DFT results

formula, space group, functional, result
C26H32N2O2, P1, r²SCAN+rVV10, mean electron effective mass 4.80 m_e
Pd(111) on W2C(111) (ζ-Fe2N structure), -, r²SCAN+rVV10, work of separation 3.98 J/m²; work of adhesion (at most twice the metal's surface energy) 3.78 J/m²; contact angle 0 degrees; spacing 1.66 Å
Ti2N2F, I4/mmm, r2SCAN, formation energy -2.33 eV/atom
Bi₂Pd₈Zr, "P1̄, triclinic", r2SCAN, states at the Fermi level per eV per atom of its element (Zr 4d) 0.73; states at the Fermi level per eV per atom of its element (Pd 4d) 0.28; states at the Fermi level per eV per atom of its element (Bi 6s) 0.073; states at the Fermi level per eV per atom of its element (Bi 6p) 0.41